Q: What does r2SCAN+rVV10 give for Br6 Li1 Tl1 Zr1 in P-31c, trigonal?
A: The electron effective mass is 1.50 m_e.

Q: What does r2SCAN with HSE06 band edges give for Cr_Ga in Al1 Ga1 O3 in Pna21, orthorhombic (on the 4a site, fractional coordinates 0.18, 0.15, 0)?
A: The zero phonon line (electron capture at charge +1) is 2.69 eV, the relaxation energy (electron capture at charge +1) is 1.51 eV, the mean phonon energy (electron capture at charge +1) is 81 meV, the lower bound on the Huang Rhys factor (electron capture at charge +1) is 18.7, the classical barrier to nonradiative capture (electron capture at charge +1) is 0.23 eV and the emission peak if radiative (electron capture at charge +1) is 1.18 eV.

Task: estimate the r2SCAN meta-GGA result for Er3Si5/InGaAs2(110).
Answer: interface energy 0.15 J/m²

Task: estimate the r2SCAN meta-GGA result for Si4 Y3 Zn2 in C2/m, monoclinic.
Answer: formation energy -0.73 eV/atom

Q: What does r2SCAN+SOC give for half-Heusler YPdBi in F-43m, cubic (remark: The undoped crystal's own electrons and holes change the coefficient by 10 μV/K or more up to 10¹⁹ per cm³ at 300 K, up to 10²⁰ at 600 K and up to 10²⁰ at 900 K, and the second set's often at heavier doping and lower temperature too. Those values, of which some even have their sign reversed, hang on the gap, and on giving electrons and holes the same relaxation time. HSE06 gives these bands a gap of 0.12 eV)?
A: The undoped Seebeck coefficient (300 K) is 19 μV/K, the undoped Seebeck coefficient (600 K) is -9 μV/K and the undoped Seebeck coefficient (900 K) is -21 μV/K.

Task: estimate the r2SCAN meta-GGA result for Mo_Si in melt-quenched amorphous HfSiO4 (site-averaged value, EF = Ev, elemental references Mo (bcc, A2) and Si) (remark: the same calculation in HSE06 failed its lab check; a learned potential made the glass).
Answer: formation energy (charge +2) 0.37 eV, formation energy (charge +1) 1.84 eV, formation energy (charge 0) 4.26 eV and formation energy (charge -1) 7.61 eV

Q: What does r2SCAN meta-GGA give for the (10-10) surface plane of Ge3 La5 in P63/mcm, hexagonal (Ge-terminated, with La beneath)?
A: The outer atoms move out from slab middle (Ge) is -0.16 Å.

Task: estimate the r2SCAN+rVV10 result for La4 Ni1 Se3 in P2/c, monoclinic.
Answer: mean Bader charge (La) 1.49 e, mean Bader charge (Ni) -1.70 e and mean Bader charge (Se) -1.42 e

Task: estimate the r2SCAN meta-GGA result for Mg6RhPt2 in P-3m1.
Answer: volume 16.8 Å³/atom

Task: estimate the HSE06 hybrid DFT result for interstitial H in Li5TaO5 in C2/m.
Answer: transition level above valence band (+1/-1) 3.30 eV and transition level below conduction band (+1/-1) 2.06 eV

Task: estimate the G0W0 with spin-orbit coupling result for Ca1 Hg2 Te3 in Cc, monoclinic.
Answer: calculated band gap 1.16 eV

Task: estimate the r2SCAN+rVV10 result for Ca1 Ge1 N1 Sr2 in P4/mmm, tetragonal.
Answer: plasma frequency 2.59 eV, rms Fermi velocity 3.27 ×10⁵ m/s, resistivity times mean free path 25.8 ×10⁻¹⁶ Ω m², lowest plasma frequency 2.12 eV, highest plasma frequency 3.34 eV and resistivity times mean free path along best axis 14.5 ×10⁻¹⁶ Ω m²

Task: estimate the r2SCAN meta-GGA result for Ag2 S4 Tl1 V1 in I-42m, tetragonal.
Answer: electron density of states mass 0.69 m_e, effective density of conduction states at 300 K 1.4e+19 per cm³, distance to the next conduction band 1.16 eV, hole mass 0.38 m_e, hole density of states mass 0.93 m_e and effective density of valence states at 300 K 2.3e+19 per cm³

Task: estimate the r2SCAN+rVV10 result for Ge1 Rh1 Se4 in C2/m, monoclinic.
Answer: elastic constant (C44) 38.7 GPa, elastic constant (C55) 32.1 GPa, elastic constant (C66) 31.3 GPa, elastic constant (C15) -9.0 GPa, elastic constant (C25) -13.0 GPa and elastic constant (C35) -36.4 GPa

Q: What does r2SCAN meta-GGA give for Cd1 Ge1 Yb1 in P-62m, hexagonal?
A: The formation energy is -0.60 eV/atom.

Task: estimate the DFT (PBEsol) result for the (101) surface plane of Fe1 Nb4 P1 in P4/mcc, tetragonal (nonmagnetic calculation).
Answer: work function 4.25 eV

Q: What does r2SCAN+U give for Mg1 Ni2 O6 Te1 in P21/c, monoclinic (at 300 kelvin)?
A: The frequency below which heat is carried in 100 nm grains (50%) is 74 cm-1 and the frequency below which heat is carried in 100 nm grains (90%) is 335 cm-1.

Task: estimate the MACE-MPA-0 (machine-learned potential) result for WInAl2 in I4/mmm.
Answer: lowest optical phonon at the zone centre (negative if imaginary) 67.20 cm⁻¹

Q: What does r2SCAN meta-GGA give for Ba1 Gd1 O2 in R-3m, rhombohedral?
A: The mean phonon frequency (Ba) is 105 cm-1, the mean phonon frequency (Gd) is 126 cm-1 and the mean phonon frequency (O) is 317 cm-1.

Task: estimate the PET-MAD-S 1.6 (machine-learned potential) result for Ni3Sn in P63/mmc (+2% uniaxial strain along [11-20]).
Answer: energy relative to the unstrained cell 2.653 meV/atom and uniaxial stress, positive in tension 3.273 GPa

Q: What does HSE06 hybrid DFT give for Co1 F8 Na2 Ni1 in Cmmm, orthorhombic?
A: The calculated least direct gap is 3.56 eV.

Task: estimate the r2SCAN meta-GGA result for Ir-193 Mossbauer data on Ca2 Ga3 Ir1 in P63/mmc, hexagonal.
Answer: isomer shift against Ir metal (Ir) 0.05 mm/s

Task: estimate the r2SCAN meta-GGA result for Si5 Y6 in Ibam, orthorhombic.
Answer: resistivity times mean free path along worst axis 55.8 ×10⁻¹⁶ Ω m²

Task: estimate the r2SCAN meta-GGA result for Bi2 O6 Pt1 Zn1 in P21/c, monoclinic.
Answer: hole mass (at 18° from a) 1.2 m_e, hole mass (at 18° from the normal to the ab plane) 3.8 m_e and hole mass (along b) 5.0 m_e